| crystal | symmetry | system | theory | remark | substitutional energy [eV] |
|---|---|---|---|---|---|
| gold(I) iodide (AuI) | Cmme | Cl replacing I (ClI), 1 of 16 replaced | HSE06+D3(BJ) | doubtful: it includes the strain energy of another functional's geometry | 0.2 |
| InNbO4 | P2/c | Zn substituting for Nb, 1 in 4 | SCAN+rVV10 | doubtful: it includes the strain energy of another functional's geometry | 11.0 |
| Sr-Ag-Zn-Al compound Sr₂Ag₃ZnAl₄ | C222 | Au replacing Ag (AuAg) (4-fold site), 1 of 9 replaced | vdW-DF2 | doubtful: it includes the strain energy of another functional's geometry | -0.9 |
| Pt-In compound Pt₃In | C2/m | Sn replacing In (SnIn), 1 of 8 replaced | r2SCAN | - | 0.4 |
| Zr-Cu-Sn compound ZrCuSn | P6̄m2 | Pb replacing Sn (PbSn), 1 of 12 replaced | HSE06 | - | 0.8 |
| lead tin mercury telluride (Pb₃Sn₂HgTe₆) | P1̄ | Bi replacing Te (BiTe) (next to 3 Pb and 3 Sn), 1 of 18 replaced | MACE-MPA-0 (machine-learned potential) | - | 1.0 |
| CaF2-type nickel disilicide | - | Na replacing Ni (NaNi), 1 of 8 replaced | PBEsol | - | 5.0 |
| tantalum arsenide (TaAs) | I4₁md | Cd replacing Ta (CdTa), 1 of 18 replaced | PBEsol | - | 3.4 |
| L12 Ni₃Fe | Pm3̄m | Pb replacing Ni (PbNi), 1 of 24 replaced | AM05 | doubtful: it includes the strain energy of another functional's geometry | 2.1 |
| iron germanide (Fe₁₃Ge₃) | Pm3̄m | Mn replacing Ge (MnGe), 1 of 6 replaced | r2SCAN | doubtful: it includes the strain energy of another functional's geometry | 0.6 |
| Rh-Pd compound Rh₇Pd | Fm3̄m | In replacing Pd (InPd), 1 of 4 replaced | MS-B86bl | doubtful: it includes the strain energy of another functional's geometry | -0.7 |
| Ca-La-Bi compound CaLaBi₆ | P4/mmm | Si replacing Bi (SiBi) (next to 8 Bi and 4 Ca), 1 of 24 replaced | PET-OMat-S (machine-learned potential) | - | 1.1 |